Calculated properties

DFT (r2SCAN) gives EuLiO12P4 (C2/c, monoclinic) a 1D u_rms(Li) at 298 K of 0.115 angstrom, a 1D u_rms(Eu) at 298 K of 0.083 angstrom, a 1D u_rms(P) at 298 K of 0.081 angstrom and a 1D u_rms(O) at 298 K of 0.108 angstrom.
r2SCAN with HSE06 band edges gives the point defect H(i) in BaHfN2 (P4/nmm, tetragonal) a (−/+) defect level above the top of the valence band of 1.94 eV.
r2SCAN+U+rVV10 gives Cl9KMn2Tl3 (P-3m1, trigonal) a principal EFG component Vzz at the K site of -2.20 ×10²¹ V/m², a η of the EFG at K of 0.00, a K quadrupolar coupling constant CQ (absolute value) of 3.21 MHz, a highest pure quadrupole resonance frequency of potassium of 1.60 MHz, a principal EFG component Vzz at the Mn site of 1.22 ×10²¹ V/m² and a η of the EFG at Mn of 0.00.
r2SCAN+rVV10 gives Fm-3m Au(111) on F-43m ZnTe(111)A, fit 4 (remark: this method failed a lab check: work of separation) a work of separation of 0.852 J m-2.
DFT (r2SCAN) gives La2Pd4As3Te (P-4m2) a volume-normalized absorption cross section of a small nanosphere in water (400–700 nm) of 18 μm²/μm³ and a volume-normalized absorption cross section of a small nanosphere in water (700–1350 nm) of 8.5 μm²/μm³.
hybrid DFT (HSE06) gives the complex formed by a hydrogen interstitial defect and a substitutional vanadium impurity at the silicon site in 4H-CSi (P63mc, hexagonal) an association energy ((V(Si)-H(i))^{2+} formed from V(Si)^{+} + H(i)^{+}, energy released on pairing) of 0.48 eV, an association energy ((V(Si)-H(i))^{+} formed from V(Si)^{0} + H(i)^{+}, energy released on pairing) of 0.89 eV, an association energy ((V(Si)-H(i))^{0} formed from V(Si)^{-} + H(i)^{+}, energy released on pairing) of 1.61 eV, an association energy ((V(Si)-H(i))^{-} formed from V(Si)^{0} + H(i)^{-}, energy released on pairing) of 0.90 eV and an association energy ((V(Si)-H(i))^{2-} formed from V(Si)^{-} + H(i)^{-}, energy released on pairing) of 0.35 eV.
r2SCAN+rVV10 with HSE06 band edges gives the point defect v(In) in In2S4Sr (Fddd, orthorhombic) (lattice site 32h, frac. coords 0.09 0 0.95, in the growth limit where the defect forms most readily) (remark: further charges may be stable) a defect formation energy at the valence band maximum (q = +3) of -0.27 eV, a defect formation energy at the valence band maximum (q = +2) of 0.20 eV, a defect formation energy at the valence band maximum (q = +1) of 0.78 eV, a defect formation energy at the valence band maximum (q = -1) of 3.81 eV, a defect formation energy at the valence band maximum (q = -2) of 5.86 eV and a defect formation energy at the valence band maximum (q = -3) of 7.97 eV.
DFT (r2SCAN) predicts that O4UY (P4/mmm, tetragonal) ((001) plane strained biaxially by +0.8%) has a magnetic moment per atom of 0.17 μB per atom.